First-principles data

compound; space group; system; theory; strain normal to the (0001) plane [%]
GaAlSrB2O7; No. 146; -1.5% biaxial strain in the (0001) plane; HSE06; 1.350